DFT results

r2SCAN gives Ga4 Mn1 [Im-3m] a per-atom electron population of the occupied Mn(3d) states of 6.0, a mean energy of the filled manganese 3d states measured from the Fermi level of -2.50 eV, a per-atom electron population of the occupied Ga(4s) states of 1.1, a mean energy of the filled gallium 4s states measured from the Fermi level of -6.54 eV, a per-atom electron population of the occupied Ga(4p) states of 2.0 and a mean energy of the filled gallium 4p states measured from the Fermi level of -3.77 eV. r2SCAN predicts that ScPt2In7 [I4/mmm] has an interband imaginary permittivity ε″ at 3 eV of 16 and an interband imaginary permittivity ε″ at 5 eV of 6.0. HSE06 predicts that C_i in 8H-carborundum [P6_3mc] has a no-phonon line energy for electron trapping by the defect in charge state +2 of 1.66 eV, a structural relaxation energy after a defect of charge +2 captures an electron of 0.64 eV, a peak emission energy Eem for electron capture at charge +2 (if radiative) of 1.02 eV and an emission FWHM at 300 K for electron capture in charge state +2 of 0.60 eV. r2SCAN predicts that Ca1 Re9 Ru50 [P-62m] has an incompressibility of 330 GPa. r2SCAN+rVV10 predicts that Pb3 Sn1 [P-4m2] (remark: with most of the surface rearranged) has a crystal elongation from the Wulff construction of 1, an equilibrium crystal shape (ECS) flatness of 1.18, a Wulff area fraction of the main facet family of 69 %, a weighted surface energy of the Wulff shape of 0.35 J/m2, an energy of formation for a particle 5 nanometres in size of 0.318 eV per atom and a sphericity Ψ of the equilibrium particle shape of 0.92. r2SCAN+U+rVV10 predicts that Co1 F7 Sn1 [R-3] has an enthalpy of formation of -2.40 eV per atom. r2SCAN gives Ga7 N8 Sc1 [Cm] (300 K) a frequency at 50% cumulative lattice thermal conductivity of 91 cm^-1 and a frequency at 90% cumulative lattice thermal conductivity of 195 cm^-1. r2SCAN with HSE06 band edges gives Va_In in AgInW2O8 (silver indium tungsten oxide) [P2/c] (under the most favorable growth conditions for the defect) a defect formation energy ΔHD,q (q = +1, EF = EV) of 4.83 eV, a defect formation energy ΔHD,q (q = 0, EF = EV) of 4.89 eV, a defect formation energy ΔHD,q (q = -2, EF = EV) of 5.61 eV and a defect formation energy ΔHD,q (q = -3, EF = EV) of 6.96 eV. rVV10 gives a sheet of ScTl5S4 [C2/m] (1 layer) a cleaving energy of 0.50 J/m2. r2SCAN predicts that As4 Ge1 Y5 [I4/m] has a C11 of 161 GPa, a C12 of 44.3 GPa, a C13 of 29.7 GPa, a C33 of 181 GPa, a C44 of 31.7 GPa and a C66 of 47.7 GPa. MACE-MPA-0 (machine-learned potential) gives Ag1 Ca1 La1 S2 Se1 [Cmcm] an incompressibility of 41 GPa. r2SCAN gives Ge4 Ni4 Sc2 Zr1 [Immm] an avg. Bader charge (Sc) of 1.57 e, an avg. Bader charge (Zr) of 1.58 e, an avg. Bader charge (Ni) of -0.40 e and an avg. Bader charge (Ge) of -0.78 e. r2SCAN gives CdP2 (cadmium diphosphide) [P6_3/mmc] an enthalpy of formation of 0.10 eV per atom. r2SCAN+rVV10 predicts that NbO2(100) (I4_1/a) covered by Cu(110) (Fm-3m) (remark: this method failed a lab check: work of separation) has a work of separation per unit area of 1.12 J/m2. r2SCAN predicts that Sc6Ni5Sn [Cmmm] has a wavelength of the reflectance dip of 690 nm and a reflectance at the dip minimum of 34 %. r2SCAN+SOC gives Fe3 Ru1 Sc2 [R-3m] an orbital contribution to the Sc magnetic moment with spins oriented along the c axis of -0.003 μ_B and a μ_orb of Sc (spins ∥ a) of -0.002 μ_B. r2SCAN gives Ag4Zn3Al [I4/mmm] an average Bader volume per Ag atom of 18.4 Å³, an average Bader volume per Zn atom of 13.5 Å³ and an average Bader volume per Al atom of 11.0 Å³. HSE06 predicts that zinc-blende ZnSe [F-43m] (temperature: 300) has a highest principal lattice thermal conductivity at 300 K from the Peierls–Boltzmann equation with the HSE06 hybrid functional of 19.20 W/m·K, an isotopically pure mean κL at 300 K (HSE06, BTE) of 20.41 W/m·K, a relative contribution of four-phonon processes to the scattering of heat-carrying modes at 300 K, from the Boltzmann transport equation with HSE06 of 16.0 %, a Λ50 at 300 K (phonon BTE, HSE06) of 103.6 nm, a κ_lat (a axis, 300 K, HSE06 BTE) of 19.20 W/m·K and a lattice thermal conductivity along the b axis at 300 K from the Boltzmann transport equation with HSE06 of 19.20 W/m·K. Experiment gives it a thermal conductivity of 18 W/(m K) (cubic, single crystal). r2SCAN gives Ca2 O5 Te1 [P2_1/c] a per-atom electron population of the occupied Te(5s) states of 0.7, a Te 5s-band center vs. VBM (occupied states) of -9.18 eV, a per-atom electron population of the occupied Te(5p) states of 1.2, a Te 5p-band center vs. VBM (occupied states) of -5.09 eV, a per-atom electron population of the occupied O(2p) states of 5.2 and an O 2p-band center vs. VBM (occupied states) of -2.08 eV. HSE06@PBE predicts that the (11-20) surface plane of Hg1 Mg1 Te2 [R3m] (film thickness 4.6 Å) has a valence band maximum below the vacuum level of 5.91 eV. r2SCAN+rVV10 predicts that Cu2HgSnTeSe3 [Cm] has an interband imaginary permittivity ε″ at 3 eV of 6.2 and an interband imaginary permittivity ε″ at 5 eV of 8.5. r2SCAN+rVV10 gives the HfN(100)/single-layer GaS contact (remark: the sheet didn't stay whole) a work of separation without relaxation of 1.911 J/m2, an interfacial spacing of 2.694 Å, a work function Φ of the contact of 2.247 eV and a sheet-induced vacuum level shift of 1.826 eV. r2SCAN gives Au3 Sr1 Zn1 [I4mm] a mass per unit volume of 11.2 g cm⁻³. PET-OMAD-S (machine-learned potential) gives Ag5In4 [I4/mmm] a lowest ω_opt(Γ) (< 0 if imaginary) of 42.12 cm^-1.